{"compound": "Hg2GeSiP4", "space_group": "I-4", "method": "an optimally tuned hybrid (PBE-based)", "tuned share of exact exchange at short range [%]": 19.3, "spread of the Wannier function that it's tuned on [Å²]": 3.44}